Computed values

Within r2SCAN+rVV10, amorphous Hf₁₄.₅La₁₂.₂Al₉.₈Zr₂.₇O₄₇.₄N₁₃.₄ (remark: a learned potential made the glass) is found to have an amorphous limit of thermal conductivity (Cahill–Pohl) at 300 K of 0.86 W/m-K, a glass-limit thermal conductivity from Cahill's formula for T ≫ Θ_D of 0.96 W/m-K, a longitudinal acoustic velocity of 4.91 km s⁻¹ and a transverse sound speed c_T of 2.51 km s⁻¹.
Ta1 Te4 (P4/ncc) (evaluated at temperature T = 600 K) was studied in r2SCAN+rVV10, where its median group velocity of heat-carrying phonons along the direction of highest thermal conductivity equals 2.1 km s⁻¹ and its median phonon lifetime (heat-carrying modes, κ_max direction) equals 20 ps.
Ag2ScSn3Se6 (C2/m) was studied in r2SCAN meta-GGA, where its electronic density of states N(E_F) with SO coupling equals 0.22 per eV per atom.
Within r2SCAN+U and HSE06, Co2 H3 O9 P3 Pb1 (Cm) is found to have a static dielectric constant of 15.0.
Within r2SCAN meta-GGA, a (112) slab of Al2 S3 (I4₁/amd) (terminated by a half layer of AlS₂, with AlS₂ and S beneath, from the bulk band edges) is found to have an E_vac − E_VBM of 6.49 eV.
Within r2SCAN meta-GGA, Pd8Sn2Sb (C2/m) is found to have a g(E_F) of 0.39 per eV per atom.
Within r2SCAN+U, Ni2 O6 Sr1 Te1 (R3) (evaluated at temperature T = 300 K) is found to have a lattice thermal conductivity along the a axis within a single 100 nm grain of 3.3 W/m-K, a phonon thermal conductivity in the b direction inside one 100 nm grain of 3.3 W/m-K and a lattice contribution to the thermal conductivity along c within one grain of size 100 nm of 2.4 W/m-K.
H1 O8 Se2 Tl3 (Cm) was studied in HSE06 hybrid DFT, where its calculated band gap E_g equals 4.88 eV.
Within r2SCAN shifted to the HSE06 gap, Cs2 Cu3 F12 Hf1 (R3̄m) is found to have a photon energy hν at the 1 per micron onset of direct absorption of 5.02 eV, a calculated absorption onset energy minus bandgap of 0.29 eV, a photon energy hν at the 10 per micron onset of direct absorption of 5.75 eV, an α_dir(589 nm) of 0.00 per μm and a maximum theoretical PV efficiency for a 0.5-micrometer-thick absorber (direct absorption only) of 0.0 %.
Pnnm InS(100) on P-4m2 Si3Ge(112) [diamond structure (110)] was studied in r2SCAN+rVV10 with HSE06 band edges, where its VBO (film − the substrate) equals -1.54 eV and its CBO (film − the substrate) equals -0.48 eV.
Within GGA-PBEsol, a (11-20) film of CoNiCu3 (about 7 Å thick, with Pt for the outermost Co) is found to have a work function of 4.65 eV.
Within rVV10, tungsten at the molybdenum position in Mo2 Re1 S8 Sn1 (Imm2) (1/4 substitution) is found to have a density of states within about 0.4 eV of the Fermi energy of 0.136 states/eV per atom.